Task: estimate the r²SCAN result for BiMg2AlO6 (R3).
Answer: NN Al–O separation 1.89 Å, NN Mg–O separation 2.02 Å and NN Bi–O separation 2.07 Å